CdK2O4Zr in I-4, on the lattice of K2CdTiO4
functional: r²SCAN
lowest optical phonon at the zone centre (negative if imaginary): 103.4 cm⁻¹
mean electronic relative permittivity: 3.159
long-wavelength refractive index (mean over directions): 1.777
birefringence (extraordinary less ordinary index): -0.046

MgLa2SiO6 in R-3
functional: r²SCAN
volume: 11.0 Å³ per atom

KNbO8P2 in C2/c
functional: r²SCAN
mean Bader basin volume (K): 20.1 Å³
mean Bader basin volume (Nb): 9.0 Å³
mean Bader basin volume (P): 2.9 Å³
mean Bader basin volume (O): 16.6 Å³

Cu3Na2P2Rb in R-3m
functional: GGA-PBEsol
calculated smallest direct gap: 0.482 eV

delafossite CuO2Y in R-3m, -2% uniaxial strain along [11-20]
functional: DFT-LDA
energy relative to the unstrained cell: 2.972 meV/atom
uniaxial stress, positive in tension: -3.155 GPa

Cu2La8Ni in C2/m
functional: r²SCAN
field gradient Vzz (Ni): 1.93 ×10²¹ V/m²
field gradient's asymmetry (Ni): 0.87
quadrupole coupling size (Ni): 7.55 MHz
highest NQR line (Ni): 4.23 MHz
field gradient Vzz (Cu): -2.40 ×10²¹ V/m²
field gradient's asymmetry (Cu): 0.38

TiRh3 in Pm-3m, -3% uniaxial strain along [111]
functional: PET-MAD-S 1.6 (machine-learned potential)
lowest optical phonon at the zone centre (negative if imaginary): 161.1 cm⁻¹

interface of Zn0.9375Mg0.0625S0.6875Te0.3125 with Ge grown on Ge(110)
functional: HSE06 + SOC
remark: this method failed a lab check: barrier for electrons
electron barrier from the first layer into the second: -0.105 eV